| Compound | Space group | Method | Fermi velocity (RMS average) [10⁵ m/s] | Plasma energy along the a direction [eV] | Plasma frequency for light polarized along b [eV] | ωp (E ∥ c) [eV] |
|---|---|---|---|---|---|---|
| Ni₃Pd₄ | No. 12 | r2SCAN | 3.68 | 5.34 | 5.01 | 5.19 |
| Ta₅CN₄ | No. 38 | r2SCAN | 3.32 | 2.49 | 3.36 | 4.15 |
| Ag₂AuSb | No. 139 | r2SCAN | 10.85 | 7.39 | 7.39 | 6.70 |
| CaPdCd₂ | No. 62 | r2SCAN | 5.54 | 4.22 | 4.54 | 3.75 |